First-principles data

At the DFT (r2SCAN) level, monoclinic PtMgCa2O6 [C2/m] shows a size of the Mg NMR quadrupolar coupling C_Q of 1.21 MHz and a highest zero-field quadrupole resonance frequency of the Mg nuclei of 0.359 MHz.
According to r²SCAN+rVV10, RbKNbBr6 [P-31c] has a size of the K NMR quadrupolar coupling C_Q of 1.34 MHz, a highest zero-field quadrupole resonance frequency of the K nuclei of 0.669 MHz, an EFG tensor eigenvalue V_zz for Nb of 14.1 ×10²¹ V/m², an asymmetry parameter η of the Nb EFG tensor of 0.02, a size of the Nb NMR quadrupolar coupling C_Q of 109 MHz and a highest zero-field quadrupole resonance frequency of the Nb nuclei of 18.1 MHz.
According to DFT (r2SCAN), orthorhombic Rh2GeBi [Pmc21] has a size of the Bi NMR quadrupolar coupling C_Q of 235 MHz and a highest zero-field quadrupole resonance frequency of the Bi nuclei of 37.3 MHz.
According to r²SCAN+rVV10, tetragonal GaCaSr2O [P4/mmm] has a size of the Ca NMR quadrupolar coupling C_Q of 7.22 MHz, a highest zero-field quadrupole resonance frequency of the Ca nuclei of 1.55 MHz, an EFG tensor eigenvalue V_zz for Ga of 8.39 ×10²¹ V/m², an asymmetry parameter η of the Ga EFG tensor of 0.00, a size of the Ga NMR quadrupolar coupling C_Q of 34.7 MHz and a highest zero-field quadrupole resonance frequency of the Ga nuclei of 17.4 MHz.
According to DFT (r2SCAN), orthorhombic Nb2ScB4 [Immm] has a size of the Nb NMR quadrupolar coupling C_Q of 41.4 MHz and a highest zero-field quadrupole resonance frequency of the Nb nuclei of 6.77 MHz.
At the DFT (r2SCAN) level, orthorhombic Al2CaSiN4 [Pmn21] shows a size of the Al NMR quadrupolar coupling C_Q of 4.85 MHz, a highest zero-field quadrupole resonance frequency of the Al nuclei of 1.28 MHz, an EFG tensor eigenvalue V_zz for Si of -1.41 ×10²¹ V/m² and an asymmetry parameter η of the Si EFG tensor of 0.61.
According to DFT (r2SCAN), orthorhombic CuLa2SbS5 [Cmc21] has a size of the Sb NMR quadrupolar coupling C_Q of 63.7 MHz and a highest zero-field quadrupole resonance frequency of the Sb nuclei of 18.1 MHz.
At the r²SCAN+U level, monoclinic RbMnF4·H2O [C2/c] shows a size of the O NMR quadrupolar coupling C_Q of 8.18 MHz and a highest zero-field quadrupole resonance frequency of the O nuclei of 2.25 MHz.
At the r²SCAN+rVV10 level, monoclinic Au2AgFrS2 [C2/m] shows a size of the S NMR quadrupolar coupling C_Q of 7.58 MHz and a highest zero-field quadrupole resonance frequency of the S nuclei of 3.82 MHz.
According to DFT (r2SCAN), tetragonal SnMgSr [P4/nmm] has a size of the Mg NMR quadrupolar coupling C_Q of 1.12 MHz, a highest zero-field quadrupole resonance frequency of the Mg nuclei of 0.336 MHz, an EFG tensor eigenvalue V_zz for Sn of 5.17 ×10²¹ V/m² and an asymmetry parameter η of the Sn EFG tensor of 0.00.
At the r²SCAN+rVV10 level, C16H20BrN [P21] shows a size of the Br NMR quadrupolar coupling C_Q of 544 MHz and a highest zero-field quadrupole resonance frequency of the Br nuclei of 272 MHz.
At the DFT (r2SCAN) level, Y2FeRu5B2 [P4/mbm] shows a size of the B NMR quadrupolar coupling C_Q of 0.106 MHz and a highest zero-field quadrupole resonance frequency of the B nuclei of 0.054 MHz.